compound; space group; functional; result
Zr3S2Se4; P-3m1; SCAN+rVV10; "unit cell volume 223.1 Å³; number of atoms in the cell 9"
In2GaAlP4; R3m; CHGNet 0.3.0 (machine-learned potential); "volume of the conventional unit cell (hexagonal axes) 555.0 Å³; number of formula units Z 3"
Au₃CuIn₂Sn₃; #156; r2SCAN; "conventional cell volume 205.8 Å³; number of atoms in the cell 9"
Cd₂PoS; #122; LDA; volume of the unit cell (Z = 4) 462.8 Å³
Al₂Ru; #225; r2SCAN+rVV10; "unit cell volume 196.3 Å³; number of atoms in the cell 12"
Ba₅Sn₃; #140; r2SCAN; cell volume (32 atoms) 1413 Å³
CdN₂Zr; #141; PET-OMAD-S (machine-learned potential); "conventional cell volume 201.8 Å³; number of formula units Z 4"
CdGeI₄; #10; vdW-DF3-opt2; "cell volume V (6 atoms) 213.9 Å³; volume per atom 35.66 Å³"